DFT results

| Crystal | Space group | Theory | Remark | Result |
|---|---|---|---|---|
| MgCo4Ge6 | I-42m | PET-OMat-S (machine-learned potential) | - | unit cell volume (22 atoms) 330.4 Å³ |
| cubic zinc monosulfide | - | PBE+D3(BJ) | - | conventional cell volume 155.7 Å³; number of atoms in the cell 8; volume per atom 19.46 Å³ |
| In4Ga2N3As3 | Cm | DFT (PBE) | - | cell volume V (24 atoms) 488.0 Å³; volume per atom 20.34 Å³ |
| Ra3Bi4O12 | Im-3m | DFT (r2SCAN) | - | cell volume V (Z = 2) 641.8 Å³; volume per atom 16.89 Å³ |
| Hg6SSe5 | P3m1 | DFT (PBEsol) | - | unit cell volume 341.4 Å³; number of atoms in the cell 12; volume per atom 28.45 Å³ |
| B2 YAg | - | SCAN | - | volume of the conventional unit cell (2 atoms) 46.93 Å³; volume per atom 23.46 Å³ |
| antifluorite Mg2Ge | Fm-3m | DFT (PBEsol) | - | cell volume V (12 atoms) 257.2 Å³; volume per atom 21.43 Å³ |
| Ca3BiI3 | Pm-3m | r2SCAN+rVV10 | - | cell volume (7 atoms) 257.9 Å³ |
| Pt2RhCu3 | P4/mmm | DFT (r2SCAN) | - | volume of the unit cell 79.70 Å³; number of formula units Z 1 |
| YNbO4 (yttrium orthoniobate) | I41/amd | optB88-vdW | - | unit cell volume 356.3 Å³; number of atoms in the cell 24; volume per atom 14.85 Å³ |
| SrAgO2 | P4/mmm | r2SCAN+D3(BJ)-ATM | - | cell volume V 58.64 Å³; number of formula units Z 1; volume per atom 14.66 Å³ |
| Ag3Al | Fm-3m | DFT (PBEsol) | - | volume of the conventional unit cell 260.5 Å³; number of formula units Z 4; volume per atom 16.28 Å³ |
| SrCu2S2 | I4/mmm | DFT (r2SCAN) | - | cell volume 178.0 Å³; number of atoms in the cell 10 |
| Ga2CS | I-42d | DFT (r2SCAN) | doubtful | cell volume 252.9 Å³; number of formula units Z 4 |
| Ti3Pb | Cmcm | DFT (r2SCAN) | - | unit cell volume (Z = 4) 294.1 Å³ |
| LiBiCdGeTe4 | Pmmm | r2SCAN+rVV10 | - | cell volume V 225.6 Å³; number of formula units Z 1 |
| NiMnS2 | P63mc | r2SCAN+rVV10 | - | cell volume V (8 atoms) 121.8 Å³; volume per atom 15.23 Å³ |
| BaSr2Be4Si4B4O21 | Pmn21 | DFT (r2SCAN) | - | unit cell volume (Z = 2) 720.0 Å³ |
| TiTaMo4 | Cmmm | r2SCAN+SOC | - | unit-cell volume (12 atoms) 192.0 Å³; volume per atom 16.00 Å³ |
| Fe3CoNi8 | Pmmm | DFT (PBEsol) | - | conventional cell volume (12 atoms) 127.0 Å³ |
| Ti3V3MoCo | R3 | DFT (r2SCAN) | - | unit cell volume (hexagonal axes, 24 atoms) 343.8 Å³ |
| Tl4SiO4 | P-3 | DFT (r2SCAN) | - | unit cell volume (18 atoms) 375.1 Å³ |
| YAgGa | C2/m | HSE12s+SOC | - | unit cell volume (12 atoms) 256.5 Å³ |
| Lu4AgCu3O12 | Pm | DFT (r2SCAN) | - | cell volume (20 atoms) 236.8 Å³ |
| MgTe2 | I4/mcm | DFT (r2SCAN) | - | cell volume V 333.2 Å³; number of formula units Z 4 |
| Sr2CaMg2 | P4/mbm | DFT (r2SCAN) | - | unit cell volume 404.9 Å³; number of formula units Z 2 |
| NaCuC2 | P4/mmm | MACE-MPA-0 (machine-learned potential) | - | volume of the unit cell (4 atoms) 70.97 Å³ |
| CsRbFCl | P4/mmm | PET-MAD-S 1.6 (machine-learned potential) | - | volume of the conventional unit cell (Z = 1) 137.1 Å³ |
| Au3AsSe4 | Pmn21 | r2SCAN+rVV10 | - | volume of the unit cell 419.5 Å³; number of formula units Z 2 |
| Li2PdSe2 | Immm | DFT (PBE) | - | volume of the conventional unit cell (10 atoms) 215.8 Å³ |
| Nd2NiSi3 | P-6m2 | PET-OMat-S (machine-learned potential) | - | cell volume V 119.9 Å³; number of atoms in the cell 6; volume per atom 19.98 Å³ |
| SrGaPO | P3m1 | DFT (r2SCAN) | - | unit cell volume (4 atoms) 78.66 Å³ |